{"compound": "GeHf3O8", "space_group": "I-42m", "method": "r2SCAN", "electronic dielectric constant": 4.52, "ε_ionic": 17.7, "refractive index n": 2.13, "Δn": 0.078, "normal-incidence reflectivity from ε∞": 0.130, "high-frequency polarizability α∞ [Å³ per formula unit]": 16.7}
{"compound": "rubidium europium oxide RbEuO2", "space_group": "R-3m", "method": "HSE06", "electronic dielectric constant": 3.47, "refractive index n": 1.86, "Δn": 0.138, "normal-incidence reflectivity from ε∞": 0.091, "high-frequency polarizability α∞ [Å³ per formula unit]": 7.76}